* rhombohedral Li$_5$H$_4$F in R$\bar{3}$m: DFT (r2SCAN) mean net atomic charge of Li from Bader analysis 0.88 e, mean net atomic charge of H from Bader analysis -0.87 e, mean net atomic charge of F from Bader analysis -0.94 e
* monoclinic Cs$_2$Ag$_2$PuTe$_4$ in C2/m: r²SCAN+rVV10 CBM effective mass 4.10 m0
* triclinic H$_2$InBr$_5$ in P1: PET-OMat-S+D3(BJ) (machine-learned potential) minimum optical phonon frequency ω$_{min}$ at the Γ point (imaginary modes negative) 29.59 1/cm
* YFeGa in C2/m: DFT (r2SCAN) electric field gradient (EFG) V$_{zz}$ at yttrium nuclei -3.55 ×10²¹ V/m², yttrium electric field gradient (EFG) asymmetry parameter 0.03, electric field gradient (EFG) V$_{zz}$ at iron nuclei -6.60 ×10²¹ V/m², iron electric field gradient (EFG) asymmetry parameter 0.76, electric field gradient (EFG) V$_{zz}$ at gallium nuclei 8.59 ×10²¹ V/m², gallium electric field gradient (EFG) asymmetry parameter 0.60
* MnSnGe2Br8 in P-1: r²SCAN+U+rVV10 abs(m$_{spin}$) on Mn (SOC) 4.53 μB
* orthorhombic AgCu$_2$PS$_4$ in Pmn2$_1$: DFT (LDA) (remark: doubtful: it includes the strain energy of another functional's geometry) formation energy from the elements -0.3 eV atom⁻¹
* monoclinic cerium vanadate in P2/c: DFT (r2SCAN) shear modulus G 57 GPa, elastic modulus 152 GPa
* tetragonal Rb$_2$MgAt$_4$ in I4/mmm: r²SCAN+rVV10 formation energy from the elements -1.2 eV atom⁻¹
* RhF3 in R-3c, F vacancy: r²SCAN with HSE06 band edges luminescence band width at 300 K for capture of a hole by the defect with charge -1 0.31 eV
* FeP4 in C2221: r²SCAN+rVV10 CBM effective mass 0.61 m0
* trigonal Nb$_{10}$Ge$_6$N in P$\bar{3}$1m: DFT (r2SCAN) imaginary dielectric function ε$_2$ (interband only) at 3 eV 14, imaginary dielectric function ε$_2$ (interband only) at 5 eV 12
* Mn4Fe2Ga3 in P-3m1: r²SCAN+DMFT at 600 K with a fixed double counting smaller of the magnetic-ion shares of the valence and conduction band edge states in DMFT, taken as 0 when no gap exists or a wide band sets it 0.00 %, mean persistent Fe moment (DMFT) 1.97 μB